At the HSEsol level, Co2Pd (P-62m) (remark: doubtful: the cells may be in different spin or electronic states, so their differences needn't come from the stated change; another spin order may be lower) shows a total spin moment per formula unit of 4.24 μB.

At the r2SCAN level, TiCrGaC (P-3m1) shows a total spin moment per formula unit of 0.00 μB.